Computed values

## Mg3MnO2(BO3)2 (space group C2/m)
DFT-HSE06 results
largest sphere-integrated Mn moment magnitude: 2.78 Bohr magnetons

## Ti2Ni21B6 (space group Fm-3m)
DFT-r2SCAN results
EFG Vzz (Ti): 0.00 ×10²¹ V/m²
EFG Vzz (B): 0.28 ×10²¹ V/m²
boron electric field gradient (EFG) asymmetry parameter: 0.00
magnitude of the B quadrupole coupling constant: 0.270 MHz
position of the highest-frequency peak in the boron NQR spectrum: 0.135 MHz

## NbNiAs (space group Pnma)
r²SCAN + spin-orbit coupling results
remark: The undoped crystal's own electrons and holes change the coefficient by 10 μV/K or more up to 10²¹ per cm³ at 300 K, up to 10²¹ at 600 K and up to 10²¹ at 900 K, and the second set's often at heavier doping and lower temperature too. Those values, of which some even have their sign reversed, hang on the overlap, and on giving electrons and holes the same relaxation time. r2SCAN can close a real gap. HSE06 gives these bands no gap
σcc/τ at zero doping and T = 300 K: 83 ×10¹⁸ per Ω m s
σcc/τ at zero doping and T = 600 K: 97 ×10¹⁸ per Ω m s
σcc/τ at zero doping and T = 900 K: 110 ×10¹⁸ per Ω m s

## BiCrS2 (space group P2_1/m)
r²SCAN+rVV10 results
N(EF): 0.13 per eV per atom

## SrPb2O2Se (space group P2_1/m), evaluated at temperature T = 600 K
DFT-r2SCAN results
lattice component of thermal conductivity (κl): 0.72 W/mK
lattice contribution to thermal conductivity in the isotopically pure limit: 0.72 W/mK
lattice thermal conductivity κL for 100 nm grains: 0.66 W/mK
phonon thermal diffusivity Dph: 0.42 mm²/s
CV per unit volume: 1.71 MJ/(m³ K)
mode-heat-capacity-weighted average anharmonic linewidth as a percentage of frequency: 6.6

## CrB3 (space group R-3m)
DFT-r2SCAN results
electronic density of states near the Fermi level (within about 0.2 eV): 0.166 states/eV per atom

## MgIn2N2 (space group R-3m)
DFT-HSE06 results
computed band-gap energy: 1.05 eV

## BaS3 (space group P-42_1m), evaluated at temperature T = 300 K
r²SCAN+rVV10 results
lattice thermal conductivity κL in the a direction: 2.3 W/mK
b-direction phonon thermal conductivity kph: 2.3 W/mK
κ_lat (c axis): 2.1 W/mK

## Y3Au2Ga (space group P4/mmm)
DFT-r2SCAN results
K0: 85 GPa

## YO glass (atomic ratio Y:O = 40:60), Bi_Y center, site average
DFT-HSE06 results
remark: this method failed its lab check; a learned potential made the glass
(+1/+2) defect level above the top of the valence band: 1.68 eV
(+1/+2) defect level below the bottom of the conduction band: 3.52 eV
(0/+1) defect level above the top of the valence band: 1.25 eV
donor ionization energy (0/+1): 3.95 eV
acceptor ionization energy (-1/0): 4.00 eV
(-1/0) defect level below the bottom of the conduction band: 1.19 eV

## reidite (ZrSiO4), +1.5% biaxial strain parallel to (110), zero out-of-plane strain
DFT-r2SCAN results
remark: doubtful
average electron effective mass: 4.02 m_e

## ErP (space group Fm-3m)
DFT-HSE06 results
intrinsic Seebeck coefficient at 300 K: -6 μV K⁻¹
intrinsic Seebeck coefficient at 600 K: -11 μV K⁻¹
intrinsic Seebeck coefficient at 900 K: -14 μV K⁻¹

## m-HfO2, Sc_Hf-Cu_i associate
DFT-r2SCAN results
(+1/+2) defect level above the top of the valence band: 0.59 eV
(0/+1) defect level above the top of the valence band: 2.07 eV
(-2/0) defect level above the top of the valence band: 4.19 eV

## In4AlP4Sb (space group Imm2)
DFT-r2SCAN results
volumetric mass density: 4.638 g/cm³
⟨dNN⟩: 2.542 angstrom
a-axis lattice constant: 4.201 angstrom
b-axis length: 4.202 angstrom
unit cell dimension c: 29.68 angstrom
mean bond length between the Al site and its 4 nearest neighbours: 2.428 angstrom

## ScRuPtGa (space group F-43m)
DFT-r2SCAN results
bare Drude plasma energy: 2.54 eV
energy of the lowest plasmon mode: 14.18 eV
fraction of incident sunlight absorbed by an opaque specimen: 47 %
T_lum (film thickness 10 nm): 29 %
mean imaginary dielectric constant ε₂ due to interband transitions at wavelengths of 800 to 2500 nm: 38

## GeSi5 (space group Imm2), +3% [001] uniaxial strain
DFT-PBEsol results
longest center-to-vertex distance in the Ge coordination polyhedron: 2.412 angstrom
mean lateral strain ε_lat: -0.791 %

## C2H8INS (space group P2_1/c)
r²SCAN+rVV10 results
formation energy per atom: -0.26 eV atom⁻¹

## Ta2Ni4Al3Ge3 (space group I4/mmm)
DFT-HSE06 results
atomic volume: 13.4 A^3/atom

## Li2Ca2Cu15 (space group R-3m), start: r²SCAN
G0W0 from r²SCAN results
G0W0 quasiparticle weight at the Fermi level (r2SCAN starting point): 0.71
Fermi-level band narrowing in r2SCAN-based single-shot GW: 9 %
occupied quasiparticle bandwidth from one-shot GW on r2SCAN: 8.71 eV

## EuPS3 (space group P2_1/c), evaluated at temperature T = 600 K
DFT-r2SCAN results
lattice component of thermal conductivity (κl): 0.86 W/mK
lattice contribution to thermal conductivity in the isotopically pure limit: 0.86 W/mK
lattice thermal conductivity κL for 100 nm grains: 0.67 W/mK
phonon thermal diffusivity Dph: 0.51 mm²/s
CV per unit volume: 1.70 MJ/(m³ K)
mode-heat-capacity-weighted average anharmonic linewidth as a percentage of frequency: 5.3

## SrLaMgIn (space group F-43m)
DFT-r2SCAN results
K0: 35 GPa

## ZrTiSe2Te2 (space group P3m1), +1% axial strain along [11-20] at fixed cross-section
rVV10 results
lowest zone-center optical phonon frequency (negative if imaginary): 23.11 1/cm

## Na6CoBr8 (space group Fm-3m)
DFT-r2SCAN results
elastic shear modulus: 12 GPa
Young modulus: 30 GPa

## RbZnAuS2 (space group Cmme)
DFT-PBEsol results
formation energy per atom: -0.77 eV atom⁻¹